Simulation summary

Calculations on NiFeO5P [Pnma] with r2SCAN+U yield a C44 of 81.0 GPa, a C55 of 62.6 GPa and a C66 of 60.8 GPa.
With r²SCAN, we obtain for Ti5TaC5 [C2/m] a C11 of 479 GPa, a C12 of 107 GPa, a C13 of 124 GPa, a C22 of 518 GPa, a C23 of 106 GPa and a C33 of 485 GPa.